With r²SCAN+U, we obtain for SrMn4O8 (C2/m) a density of states effective mass for electrons of 1.6 m0, an effective density of states for electrons at T = 300 K of 5.3e+19 per cm³, a separation between the lowest conduction band and the next one of the same spin of 0.12 eV, an energy separation to the opposite-spin conduction band minimum of 0.63 eV, an effective mass (holes) of 1.8 m0 and a hole DOS mass mdh of 1.5 m0.
Calculations on C12H16N6NiO2S2 (P-1, no. 2) with r²SCAN+rVV10 yield a density of states effective mass for electrons of 4.9 m0, an effective density of states for electrons at T = 300 K of 2.7e+20 per cm³, a separation between the lowest conduction band and the next one of the same spin of 0.30 eV, an energy separation to the opposite-spin conduction band minimum of 0.03 eV, an effective mass (holes) of 7.0 m0 and a hole DOS mass mdh of 9.3 m0.
Calculations on K3LaNd2O6 (C2/m, no. 12) with r2SCAN meta-GGA yield a density of states effective mass for electrons of 1.5 m0, an effective density of states for electrons at T = 300 K of 4.5e+19 per cm³, an energy of the next conduction band above the lowest one of 0.36 eV, an effective mass (holes) of 3.3 m0, a hole DOS mass mdh of 4.7 m0 and a hole effective density of states (Nv) at 300 K of 2.6e+20 per cm³.
With r²SCAN+rVV10, we obtain for C5H13N3O3 (P-1) a density of states effective mass for electrons of 16 m0, an effective density of states for electrons at T = 300 K of 1.6e+21 per cm³, an energy of the next conduction band above the lowest one of 0.00 eV, an effective mass (holes) of 29 m0, a hole DOS mass mdh of 15 m0 and a hole effective density of states (Nv) at 300 K of 1.5e+21 per cm³.
With r2SCAN meta-GGA, we obtain for Rb2Ga2O(BO3)2 (P21/c, no. 14) a density of states effective mass for electrons of 0.49 m0, an effective density of states for electrons at T = 300 K of 8.6e+18 per cm³, an energy of the next conduction band above the lowest one of 1.07 eV, an effective mass (holes) of 20 m0, a hole DOS mass mdh of 9.6 m0 and a hole effective density of states (Nv) at 300 K of 7.5e+20 per cm³.
Calculations on C10H24Br2GeP2 (C2/c, no. 15) with r²SCAN+rVV10 yield a density of states effective mass for electrons of 5.0 m0, an effective density of states for electrons at T = 300 K of 2.8e+20 per cm³, an energy of the next conduction band above the lowest one of 0.00 eV, an effective mass (holes) of 16 m0, a hole DOS mass mdh of 13 m0 and a hole effective density of states (Nv) at 300 K of 1.2e+21 per cm³.
Calculations on K2Se2S (Cmc21, no. 36) with r²SCAN+rVV10 yield a density of states effective mass for electrons of 0.85 m0, an effective density of states for electrons at T = 300 K of 1.9e+19 per cm³, an energy of the next conduction band above the lowest one of 1.28 eV, an effective mass (holes) of 2.7 m0, a hole DOS mass mdh of 4.9 m0 and a hole effective density of states (Nv) at 300 K of 2.7e+20 per cm³.
With r²SCAN+rVV10, we obtain for Ba3Hf2Se7 (I4/mmm) a density of states effective mass for electrons of 0.64 m0, an effective density of states for electrons at T = 300 K of 1.3e+19 per cm³, an energy of the next conduction band above the lowest one of 0.06 eV, an effective mass (holes) of 0.87 m0, a hole DOS mass mdh of 1.6 m0 and a hole effective density of states (Nv) at 300 K of 4.9e+19 per cm³.
With r2SCAN meta-GGA, we obtain for Li2BaGeSe2S2 (C2, no. 5) a density of states effective mass for electrons of 0.44 m0, an effective density of states for electrons at T = 300 K of 7.3e+18 per cm³, an energy of the next conduction band above the lowest one of 2.15 eV, an effective mass (holes) of 0.97 m0, a hole DOS mass mdh of 1.0 m0 and a hole effective density of states (Nv) at 300 K of 2.5e+19 per cm³.
With r²SCAN+rVV10, we obtain for ordered Ba0.5Sr0.5S (P4/mmm, no. 123) a density of states effective mass for electrons of 0.80 m0, an effective density of states for electrons at T = 300 K of 1.8e+19 per cm³, an energy of the next conduction band above the lowest one of 0.00 eV, an effective mass (holes) of 0.84 m0, a hole DOS mass mdh of 2.6 m0 and a hole effective density of states (Nv) at 300 K of 1e+20 per cm³.
With r²SCAN+rVV10, we obtain for SrTeS3 (P21/m) a density of states effective mass for electrons of 0.29 m0, an effective density of states for electrons at T = 300 K of 4e+18 per cm³, an energy of the next conduction band above the lowest one of 0.83 eV, an effective mass (holes) of 0.75 m0, a hole DOS mass mdh of 1.0 m0 and a hole effective density of states (Nv) at 300 K of 2.6e+19 per cm³.
Calculations on ordered CsHg0.5Cd0.5F3 (Fm-3m, no. 225) with r2SCAN meta-GGA yield a density of states effective mass for electrons of 0.43 m0, an effective density of states for electrons at T = 300 K of 7.1e+18 per cm³, an energy of the next conduction band above the lowest one of 4.53 eV, an effective mass (holes) of 1.0 m0, a hole DOS mass mdh of 6.7 m0 and a hole effective density of states (Nv) at 300 K of 4.4e+20 per cm³.
With r²SCAN+U, we obtain for Fr4Mn3F10 (I4/mmm, no. 139) a density of states effective mass for electrons of 0.39 m0, an effective density of states for electrons at T = 300 K of 6.1e+18 per cm³, a separation between the lowest conduction band and the next one of the same spin of 0.66 eV, an effective mass (holes) of 30 m0, a hole DOS mass mdh of 14 m0 and a hole effective density of states (Nv) at 300 K of 1.3e+21 per cm³.
Calculations on β-quartz GeO2 with r2SCAN meta-GGA yield a density of states effective mass for electrons of 0.40 m0, an effective density of states for electrons at T = 300 K of 6.3e+18 per cm³, an energy of the next conduction band above the lowest one of 4.13 eV, an effective mass (holes) of 6.5 m0, a hole DOS mass mdh of 14 m0 and a hole effective density of states (Nv) at 300 K of 1.3e+21 per cm³.
Calculations on CsMnRuCl6 (P312) with r²SCAN+U+rVV10 yield a density of states effective mass for electrons of 8.3 m0, an effective density of states for electrons at T = 300 K of 6e+20 per cm³, a separation between the lowest conduction band and the next one of the same spin of 1.54 eV, an energy separation to the opposite-spin conduction band minimum of 1.38 eV, an effective mass (holes) of 10 m0 and a hole DOS mass mdh of 8.4 m0.
Calculations on ZrV2Se4 (Cm) with r2SCAN meta-GGA yield a density of states effective mass for electrons of 1.7 m0, an effective density of states for electrons at T = 300 K of 5.4e+19 per cm³, a separation between the lowest conduction band and the next one of the same spin of 0.57 eV, an effective mass (holes) of 3.0 m0, a hole DOS mass mdh of 4.1 m0 and a hole effective density of states (Nv) at 300 K of 2.1e+20 per cm³.
With r2SCAN meta-GGA, we obtain for Na4Y3AsS8 (R-3m, no. 166) a density of states effective mass for electrons of 0.93 m0, an effective density of states for electrons at T = 300 K of 2.3e+19 per cm³, an energy of the next conduction band above the lowest one of 0.70 eV, an effective mass (holes) of 1.1 m0, a hole DOS mass mdh of 5.1 m0 and a hole effective density of states (Nv) at 300 K of 2.9e+20 per cm³.
With r²SCAN+rVV10, we obtain for Na4Ba2SrAs4 (Immm, no. 71) a density of states effective mass for electrons of 1.4 m0, an effective density of states for electrons at T = 300 K of 4.1e+19 per cm³, an energy of the next conduction band above the lowest one of 0.90 eV, an effective mass (holes) of 0.58 m0, a hole DOS mass mdh of 0.78 m0 and a hole effective density of states (Nv) at 300 K of 1.7e+19 per cm³.
With r2SCAN meta-GGA, we obtain for K2ZnPH (P21/m, no. 11) a density of states effective mass for electrons of 0.88 m0, an effective density of states for electrons at T = 300 K of 2.1e+19 per cm³, an energy of the next conduction band above the lowest one of 0.00 eV, an effective mass (holes) of 1.7 m0, a hole DOS mass mdh of 7.0 m0 and a hole effective density of states (Nv) at 300 K of 4.6e+20 per cm³.
Calculations on TmCrTeO6 (P-31c) with r²SCAN+U yield a density of states effective mass for electrons of 0.81 m0, an effective density of states for electrons at T = 300 K of 1.8e+19 per cm³, a separation between the lowest conduction band and the next one of the same spin of 0.06 eV, an effective mass (holes) of 4.3 m0, a hole DOS mass mdh of 5.3 m0 and a hole effective density of states (Nv) at 300 K of 3.1e+20 per cm³.